DFT results

At the r²SCAN+rVV10 level, Mg3(PO4)2·8H2O (C2/m, #12) shows a total spin moment per formula unit of 0.00 μB.

At the r²SCAN level, V2Eu3O3S4 (P6_3, #173) shows a net moment of 6.79 μB per formula unit.

According to GGA-PBE, Co2BeO3 (Imm2, #44) (remark: not the ground state) has a magnetic moment of 6.00 μB/formula unit.

At the r²SCAN level, cubic SnBaO3 shows a magnetic moment of 0.00 μB/formula unit.

According to HSEsol, Co7Ta2 (C2/m, #12) (remark: another spin order may be lower) has a total spin moment of 11.34 μB/formula unit.

According to r²SCAN+rVV10, TiHf2O6 (Pbcn, #60) has a net magnetic moment of 0.00 μB per formula unit.

According to r²SCAN, IrSr3O6 (R-3c, #167) has a total spin moment of 0.00 μB per formula unit.

At the r²SCAN level, B2 InY shows a total spin moment per formula unit of 0.00 μB.

According to r²SCAN, SnZn6Ni8Ge (C2/m, #12) has a total magnetic moment of 0.00 μB per formula unit.

According to r²SCAN+rVV10, GaAlO3 (Pna21) has a net magnetic moment per formula unit of 0.00 μB.

According to r²SCAN, LuSi2 (Cmcm, #63) has a total magnetic moment of 0.00 μB per formula unit.

At the r²SCAN level, Co8WTiTa2 (P-4m2, #115) (remark: another spin order may be lower) shows a net magnetic moment of 12.20 μB per formula unit.

According to GGA-PBEsol, NiCo (R-3m, #166) has a magnetic moment of 2.23 μB per formula unit.

According to HSE, Mg2Ca9Si2Te7 (I4/mmm, #139) has a magnetic moment of 0.00 μB/formula unit.

According to GGA-PBEsol, NbHfEuKO6 (P4_2/mmc, #131) (remark: another spin order may be lower) has a magnetic moment per formula unit of 6.95 μB.

According to r²SCAN+rVV10, NaCl-type CrAs has a net moment of 3.0 μB/formula unit.